First-principles data

| Compound | Space group | Theory | Result |
|---|---|---|---|
| cubic BiNi6La12 | Im-3 | r2SCAN meta-GGA | ε2^inter(0.5 eV) 75; ε2^inter(0.75 eV) 53; ε2^inter(1 eV) 42; ε2^inter(1.25 eV) 33; ε2^inter(1.5 eV) 24; ε2^inter(2 eV) 16 |
| Ba3Pd3Sn | Cmcm | r2SCAN meta-GGA | ε2^inter(0.5 eV) 68; ε2^inter(0.75 eV) 36; ε2^inter(1 eV) 24; ε2^inter(1.25 eV) 19; ε2^inter(1.5 eV) 17; ε2^inter(2 eV) 11 |
| tetragonal Mg8Ca | I4/mmm | r2SCAN meta-GGA | ε2^inter(0.5 eV) 152; ε2^inter(0.75 eV) 100; ε2^inter(1 eV) 48; ε2^inter(1.25 eV) 30; ε2^inter(1.5 eV) 18; ε2^inter(2 eV) 9.1 |
| tetragonal GaPt5Zr | P4/mmm | r2SCAN meta-GGA | ε2^inter(0.5 eV) 4.8; ε2^inter(0.75 eV) 8.7; ε2^inter(1 eV) 13; ε2^inter(1.25 eV) 15; ε2^inter(1.5 eV) 16; ε2^inter(2 eV) 39 |
| cubic Sn4Pt4Ca3 | I-43m | r2SCAN meta-GGA | ε2^inter(0.5 eV) 43; ε2^inter(0.75 eV) 27; ε2^inter(1 eV) 14; ε2^inter(1.25 eV) 17; ε2^inter(1.5 eV) 29; ε2^inter(2 eV) 19 |
| orthorhombic Zn2NiY | Cmcm | r2SCAN meta-GGA | ε2^inter(3 eV) 8.3; ε2^inter(5 eV) 5.3 |
| tetragonal Ga8RuSc2 | P4/mmm | r2SCAN meta-GGA | ε2^inter(3 eV) 17; ε2^inter(5 eV) 8.7 |
| rhombohedral Sn2AuNi2Sb2 | R-3m | r2SCAN meta-GGA | ε2^inter(3 eV) 17; ε2^inter(5 eV) 5.8 |
| tetragonal AlSc2 | I4/mmm | r2SCAN meta-GGA | ε2^inter(3 eV) 13; ε2^inter(5 eV) 4.6 |
| tetragonal BiSc2 | I4/mmm | r2SCAN meta-GGA | ε2^inter(3 eV) 16; ε2^inter(5 eV) 9.7 |
| tetragonal ZnNiYGe2 | I-4m2 | r2SCAN meta-GGA | ε2^inter(3 eV) 14; ε2^inter(5 eV) 12 |
| SrAu3Zn2 | P6/mmm | r2SCAN meta-GGA | ε2^inter(3 eV) 5.6; ε2^inter(5 eV) 4.6 |
| monoclinic PdTa2Se2S4 | C2/m | r2SCAN+rVV10 | ε2^inter(0.5 eV) 3.5; ε2^inter(0.75 eV) 2.6; ε2^inter(1 eV) 6.6; ε2^inter(1.25 eV) 5.7; ε2^inter(1.5 eV) 4.4; ε2^inter(2 eV) 6.0 |
| VRu2Zn | Fm-3m | r2SCAN meta-GGA | ε2^inter(0.5 eV) 32; ε2^inter(0.75 eV) 5.8; ε2^inter(1 eV) 7.0; ε2^inter(1.25 eV) 15; ε2^inter(1.5 eV) 32; ε2^inter(2 eV) 58 |
| YZnGa | P63/mmc | r2SCAN meta-GGA | ε2^inter(0.5 eV) 128; ε2^inter(0.75 eV) 32; ε2^inter(1 eV) 18; ε2^inter(1.25 eV) 21; ε2^inter(1.5 eV) 24; ε2^inter(2 eV) 12 |
| orthorhombic RhLa4Se3 | Cmmm | r2SCAN+rVV10 | ε2^inter(0.5 eV) 33; ε2^inter(0.75 eV) 19; ε2^inter(1 eV) 9.9; ε2^inter(1.25 eV) 6.4; ε2^inter(1.5 eV) 7.1; ε2^inter(2 eV) 6.2 |